DFT results

orthorhombic Sc-Ru-Ag compound Sc8Ru2Ag [Imm2, no. 44] / r2SCAN (remark: metallic, and in good metals electrons carry most of the heat) / B/G ratio: 3.33 / longitudinal sound velocity: 4.89 km/s / transverse speed of sound: 2.26 km/s / average elastic wave velocity vm: 2.55 km/s / Debye temperature θD: 276 K / amorphous limit of the lattice thermal conductivity: 0.69 W/(m·K)
Ag2CdSnTe4 [I-42m] / r2SCAN+rVV10 / me* (DOS): 0.040 mₑ / electron effective density of states (Nc) at room temperature: 2e+17 cm⁻³ / splitting between the lowest and second-lowest conduction bands: 1.65 eV / effective hole mass: 0.44 mₑ / mh* (DOS): 0.99 mₑ / valence-band effective DOS at room temperature: 2.5e+19 cm⁻³